Calculated properties

crystal	symmetry	case	method	remark	result
Ga6(BO3)5F3	P63/m	-	r2SCAN	-	energy above the ground-state hull 0.0 meV atom⁻¹; crystal binding energy relative to isolated atoms 5.66 eV/atom; density 4.55 g/cc
4H-silicon carbide	-	lead substituting for carbon (Pb(C)), site 2b at 1/3 2/3 0.44, in the growth that favours it most	r2SCAN with HSE06 band edges	-	defect formation energy E^f for a mid-gap Fermi level 9.24 eV
MgNiTe	F-43m	-	r2SCAN+rVV10	-	volume per atom 18.3 A^3/atom
Sr2CrNbO6	Fm-3m	(110) surface, ending in half a plane of O over Sr2CrNbO2, from the bulk band edges	HSE06	-	surface ionisation energy 6.61 eV
Cs3Cd2Br2Cl5	I4/mmm	-	r2SCAN+rVV10	-	energy above the ground-state hull 0.0 meV atom⁻¹; crystal binding energy relative to isolated atoms 3.07 eV/atom; density 4.16 g/cc
Zr7Pd3	P63mc	(21-30) surface	r2SCAN	-	E_surf 1.67 J/m2
Y3Al3V2O12	Ia-3d	-	r2SCAN	the magnetic order is undecided	maximum local moment m_max 1.54 μ_B; saturation magnetisation μ_0M_s 0.21 T
Y3ZrO	Pm-3m	-	PBEsol	-	room-temperature resistivity 49.7 μΩ-cm
HfZrRuCo	F-43m	-	PBEsol	-	elastic stiffness coefficient c12 132.0 GPa; elastic stiffness coefficient c44 65.39 GPa; largest on-site spin moment 0.880 μ_B; ν (Hill average) 0.333; speed of sound (longitudinal, polycrystalline) 4.934 km s⁻¹; polycrystalline shear wave velocity 2.470 km s⁻¹
Sc7CBr12	R3	-	HSE06	-	highest Sc on-site moment magnitude within atom-centered spheres 0.38 μ_B
LiVTe2	P63/mmc	on the lattice of LiNbTe2	PBEsol	-	elastic stiffness coefficient c33 64.94 GPa; elastic stiffness coefficient c44 26.90 GPa; ν (Hill average) 0.216; speed of sound (longitudinal, polycrystalline) 3.727 km s⁻¹; polycrystalline shear wave velocity 2.242 km s⁻¹; Debye characteristic temperature from elastic data 263.4 K
SrCuH3	Cmc21	at 2.5 GPa	PBEsol	-	wavenumber of the lowest-lying optical phonon at the Brillouin zone centre (negative if imaginary) 107.3 cm^-1